According to PBEsol+DMFT, RhIn<sub>2</sub> (Fm-3m, no. 225) has a largest lasting moment of a d shell in the paramagnet of 0.036 μB, a largest instantaneous moment of a d shell of 1.109 μB and a mass enhancement of the quasiparticles of 1.056.
At the PBEsol+DMFT level, Co<sub>2</sub>GaGe (Fm-3m, no. 225) (+0.75% strain applied along the [111] axis) shows a largest lasting moment of a d shell in the paramagnet of 0.348 μB, a largest instantaneous moment of a d shell of 1.372 μB and a mass enhancement of the quasiparticles of 1.649.
At the PBEsol+DMFT level, a Zn-on-Ni substitution (Zn<sub>Ni</sub>) in LaNiO<sub>3</sub> (Imma, no. 74) (substituted fraction x = 1/8) shows a largest lasting moment of a d shell in the paramagnet of 1.525 μB and a largest instantaneous moment of a d shell of 1.703 μB.
At the PBEsol+DMFT level, ordered MoGe<sub>0.5</sub>Si<sub>1.5</sub> (P4/mmm, no. 123) shows a largest lasting moment of a d shell in the paramagnet of 0.073 μB, a largest instantaneous moment of a d shell of 1.682 μB and a mass enhancement of the quasiparticles of 1.059.
At the PBEsol+DMFT level, a Zn-on-Fe substitution (Zn<sub>Fe</sub>) in Sr<sub>3</sub>Fe<sub>2</sub>GaO<sub>9</sub> (P-3m1, no. 164) (substituted fraction x = 1/6) shows a largest lasting moment of a d shell in the paramagnet of 2.954 μB and a largest instantaneous moment of a d shell of 3.210 μB.
At the PBEsol+DMFT level, Ta<sub>6</sub>FeAl<sub>2</sub> (P-62m, no. 189) shows a largest lasting moment of a d shell in the paramagnet of 0.120 μB, a largest instantaneous moment of a d shell of 1.726 μB and a mass enhancement of the quasiparticles of 1.043.
At the PBEsol+DMFT level, TiRhAg<sub>2</sub> (I4/mmm, no. 139) (at 4.5 GPa) shows a largest lasting moment of a d shell in the paramagnet of 0.160 μB, a largest instantaneous moment of a d shell of 1.617 μB and a mass enhancement of the quasiparticles of 1.184.
At the PBEsol+DMFT level, PtNiCu2 (Pmm2) shows a largest lasting moment of a d shell in the paramagnet of 0.348 μB, a largest instantaneous moment of a d shell of 1.024 μB and a mass enhancement of the quasiparticles of 1.709.
According to PBEsol+DMFT, PrCo2B2 (101) (I4/mmm, no. 139) (6.6 Å film) has a largest lasting moment of a d shell in the paramagnet of 0.185 μB, a largest instantaneous moment of a d shell of 1.447 μB and a mass enhancement of the quasiparticles of 1.265.
At the PBEsol+DMFT level, orthorhombic PdSi shows a largest lasting moment of a d shell in the paramagnet of 0.000 μB, a largest instantaneous moment of a d shell of 0.780 μB and a mass enhancement of the quasiparticles of 1.013.
At the PBEsol+DMFT level, V<sub>2</sub>WCr<sub>2</sub> (R-3m, no. 166) shows a largest lasting moment of a d shell in the paramagnet of 0.137 μB, a largest instantaneous moment of a d shell of 1.986 μB and a mass enhancement of the quasiparticles of 1.201.
According to PBEsol+DMFT, the (001) surface of Ti2VCN2 (I4/mmm) (12.7 Å film) has a largest lasting moment of a d shell in the paramagnet of 0.352 μB, a largest instantaneous moment of a d shell of 1.803 μB and a mass enhancement of the quasiparticles of 1.332.